DFT results

According to PBEsol, tetragonal RuIr2Si6 in I4/mmm has a volume of the unit cell (Z = 2) of 273.0 Å³.

According to r2SCAN+rVV10, trigonal SnTi2Te6 in P-31m has a volume of the unit cell (9 atoms) of 263.8 Å³ and a volume per atom of 29.31 Å³.

According to r2SCAN, monoclinic Ti4CON2 in P2/m has a volume of the unit cell (8 atoms) of 77.68 Å³.

At the MACE-MPA-0 (machine-learned potential) level, orthorhombic GaAl7 in Cmmm shows a volume of the unit cell of 265.8 Å³, a number of formula units Z of 2 and a volume per atom of 16.61 Å³.

At the PBEsol level, MnBiFe2O6 in R3 (remark: not the ground state) shows a volume of the unit cell (hexagonal axes, 30 atoms) of 338.5 Å³.

According to r2SCAN, triclinic Rb10Ca2O7 in P1 has a volume of the unit cell (Z = 1) of 466.4 Å³.

According to r2SCAN, orthorhombic HfZrNi2GaSb in Fdd2 has a volume of the unit cell (48 atoms) of 854.0 Å³.

According to r2SCAN+D4, orthorhombic CaGa in Pnma has a volume of the unit cell of 208.1 Å³ and a number of atoms in the cell of 8.

At the PBEsol level, hexagonal ScPt2In in P63/mmc shows a volume of the unit cell (Z = 2) of 146.7 Å³.

According to PET-OMAD-S (machine-learned potential), L12 YPd3 in Pm-3m has a volume of the unit cell (4 atoms) of 66.71 Å³.

At the PBEsol level, HgCd5S4Te2 in P3m1 shows a volume of the unit cell (Z = 1) of 333.7 Å³.

According to PBEsol, cubic Be3ZnTe4 in P-43m has a volume of the unit cell of 187.5 Å³ and a number of atoms in the cell of 8.

At the PBEsol+U level, rutile MoO2 in P42/mnm shows a volume of the unit cell (6 atoms) of 65.74 Å³.

At the r2SCAN level, orthorhombic Ca4GaSnN2 in Amm2 shows a volume of the unit cell of 334.6 Å³ and a number of formula units Z of 2.

At the r2SCAN level, Cs2SnGe3O9 in P63/m shows a volume of the unit cell of 487.2 Å³, a number of formula units Z of 2 and a volume per atom of 16.24 Å³.

At the PET-MAD-S 1.6 (machine-learned potential) level, Ni2AgSn in Ama2 shows a volume of the unit cell (16 atoms) of 232.0 Å³.

According to PBE, SnGeO4 in Pmn21 has a volume of the unit cell of 133.9 Å³, a number of atoms in the cell of 12 and a volume per atom of 11.16 Å³.

According to r2SCAN+rVV10, hexagonal indium zinc sulfide in P-3m1 has a volume of the unit cell of 323.5 Å³, a number of formula units Z of 2 and a volume per atom of 23.11 Å³.

According to PBE, rhombohedral Sn2Sb4Te5 in R-3m has a volume of the unit cell (hexagonal axes, 33 atoms) of 1087 Å³.

According to r2SCAN, monoclinic Ag2Ga2Se3S in C2 has a volume of the unit cell of 382.2 Å³ and a number of atoms in the cell of 16.

At the PBEsol level, monoclinic Au3CuBi4 in P2/m shows a volume of the unit cell (Z = 1) of 192.8 Å³.

According to HSE06+D3, orthorhombic BaMg2Bi2 in Pnma has a volume of the unit cell (Z = 4) of 626.2 Å³.

At the r2SCAN level, zinc-blende gallium(III) arsenide shows a volume of the unit cell (Z = 4) of 182.0 Å³.

According to PBE, cubic Co3Fe in Pm-3m has a volume of the unit cell of 44.86 Å³ and a number of formula units Z of 1.

According to r2SCAN, Dion–Jacobson layered perovskite CsBa2Ta3O10 has a volume of the unit cell (16 atoms) of 249.8 Å³.

According to PET-OMat-S (machine-learned potential), ThCr2Si2-type BaCo2As2 has a volume of the unit cell of 199.9 Å³ and a number of atoms in the cell of 10.

According to vdW-DF, rhombohedral SnGeO3 in R-3 has a volume of the unit cell (hexagonal axes) of 498.4 Å³, a number of formula units Z of 6 and a volume per atom of 16.61 Å³.

At the r2SCAN level, chalcopyrite MgGeSb2 shows a volume of the unit cell (16 atoms) of 503.0 Å³.

According to r2SCAN, rhombohedral CuAuO2 in R-3m has a volume of the unit cell (hexagonal axes, Z = 3) of 141.4 Å³.

According to LDA, monoclinic CuCd2InSe4 in Cm has a volume of the unit cell of 407.9 Å³ and a number of formula units Z of 2.

At the SevenNet-0 (machine-learned potential) level, orthorhombic Sc3AlSi2 in Immm shows a volume of the unit cell of 227.1 Å³, a number of atoms in the cell of 12 and a volume per atom of 18.93 Å³.

At the MS1 level, CaTaGe in P4/nmm shows a volume of the unit cell (Z = 2) of 131.8 Å³.